1. inverse perovskite Sc₃InN: DFT-r2SCAN C11 227 GPa, C12 56.3 GPa, C44 91.8 GPa
2. CsH2AsO4 (Fdd2): DFT-r2SCAN C44 6.8 GPa, C55 7.1 GPa, C66 29.9 GPa
3. Bi2 F8 Fe1 (C2/m): r2SCAN+U C46 13.0 GPa
4. Cu1 S4 Ta2 (P3m1): r2SCAN+rVV10 C11 212 GPa, C12 61.1 GPa, C13 19.9 GPa, C33 97.7 GPa, C44 16.2 GPa, C14 -0.5 GPa